P42/mnm MgF2(101) on P63/mmc Ru(0001)
functional: r²SCAN+rVV10
remark: this method missed its lab check
bulk static dielectric constant of the film material along the film normal: 4.72
bulk high-frequency dielectric constant of the film material along the film normal: 1.98

film of yttrium oxyfluoride (0001) on phosphorene
functional: r²SCAN+rVV10
remark: this method missed its lab check
bulk static dielectric constant of the film material along the film normal: 11.3
bulk high-frequency dielectric constant of the film material along the film normal: 3.11

film of triclinic HZO (001) on tantalum carbide (100)
functional: r²SCAN+rVV10
remark: this method missed its lab check
bulk static dielectric constant of the film material along the film normal: 15.5
bulk high-frequency dielectric constant of the film material along the film normal: 4.53